1. cubic Ba3 Sr1 (No. 225): PET-OMat-S (machine-learned potential) volume of the unit cell 976.5 Å³, number of formula units Z 4
2. NbSiAs (P4/nmm): PET-OMat-S (machine-learned potential) volume of the unit cell (6 atoms) 98.58 Å³
3. monoclinic Mo1 Si4 Ti1 (No. 12): HSE06 volume of the unit cell 163.1 Å³, number of atoms in the cell 12
4. tetragonal Al6 Bi2 Co8 Na1 (No. 123): r²SCAN volume of the unit cell 248.2 Å³, number of atoms in the cell 17
5. CsLiSnBr4Cl2 (C2): r²SCAN volume of the unit cell 647.3 Å³, number of formula units Z 2
6. monoclinic GaCl (gallium(I) chloride) (No. 12): rVV10 volume of the unit cell 218.8 Å³, number of formula units Z 4, volume per atom 27.35 Å³
7. tetragonal Ge1 La1 Mo1 O8 Y1 (No. 82): r²SCAN volume of the unit cell (24 atoms) 306.9 Å³, volume per atom 12.79 Å³
8. SrCa4Si2 (Cm): r²SCAN volume of the unit cell (140 atoms) 4329 Å³
9. orthorhombic K1 Rb1 S1 (No. 62): r2SCAN+rVV10 volume of the unit cell 379.8 Å³, number of atoms in the cell 12
10. rhombohedral Cl6 Hg1 Pt1 (No. 148): r2SCAN+rVV10 volume of the unit cell (hexagonal axes) 549.4 Å³, number of formula units Z 3
11. hexagonal AlPO$_{4}$ (aluminum orthophosphate) (No. 186): SevenNet-l3i5 (machine-learned potential) volume of the unit cell 214.2 Å³, number of formula units Z 2
12. tetragonal Pd5 Sc1 Zn4 (No. 123): PET-OMAD-S (machine-learned potential) volume of the unit cell (Z = 1) 144.3 Å³
13. rhombohedral In1 Pt3 (No. 166): HSEsol+SOC volume of the unit cell (hexagonal axes, 12 atoms) 187.9 Å³
14. Pb2SeTe (P4/mmm): MACE-MPA-0 (machine-learned potential) volume of the unit cell (4 atoms) 132.1 Å³
15. orthorhombic Ag3 P2 Pt3 Y2 (No. 42): AM05 volume of the unit cell (40 atoms) 714.5 Å³
16. orthorhombic Ca2 Ni1 Pd1 (No. 71): r2SCAN-L volume of the unit cell (8 atoms) 166.9 Å³
17. monoclinic C1 N1 Ti4 (No. 10): r²SCAN volume of the unit cell 76.68 Å³, number of formula units Z 1
18. trigonal Ba1 Pd2 Sb2 Zr1 (No. 164): LDA volume of the unit cell 141.8 Å³, number of atoms in the cell 6
19. tetragonal Al1 Ga1 In2 N4 (No. 82): PET-OMAD-S (machine-learned potential) volume of the unit cell 208.1 Å³, number of formula units Z 2, volume per atom 13.01 Å³
20. CaY2SnC (P4/mmm): r²SCAN volume of the unit cell (Z = 1) 118.8 Å³
21. rhombohedral Co3 Ge1 Pt1 Si3 (No. 146): HSE06 volume of the unit cell (hexagonal axes, 24 atoms) 280.5 Å³
22. trigonal Ge7 Sn1 (No. 156): PBE volume of the unit cell (8 atoms) 203.2 Å³, volume per atom 25.40 Å³
23. trigonal K2 O2 Sr1 (No. 164): MACE-MPA-0 (machine-learned potential) volume of the unit cell 124.6 Å³, number of formula units Z 1
24. Pb3SSe2 (C2/c): r2SCAN+rVV10 volume of the unit cell (24 atoms) 672.8 Å³